Sr3Bi2 (P-3m1, trigonal) by DFT-r2SCAN => calculated largest spacing between adjacent energy levels near the Fermi level 0.680 eV, calculated HOMO-LUMO energy gap ΔE_HL 0.680 eV
HgScPuO6 (P-31c, trigonal) by DFT-r2SCAN => mean Bader effective charge Q_B of Hg 1.24 e, mean Bader effective charge Q_B of Sc 2.09 e, mean Bader effective charge Q_B of Pu 2.73 e, mean Bader effective charge Q_B of O -1.01 e
AlAsO3 (R-3) by r2SCAN+D4 => bulk modulus B_0 55 GPa
Ba3CoTa2O9 (P-3m1, trigonal), temp. 300 K by r2SCAN+U => frequency at 50% cumulative lattice thermal conductivity for 100 nm grains 96 cm^-1, frequency at 90% cumulative lattice thermal conductivity for 100 nm grains 337 cm^-1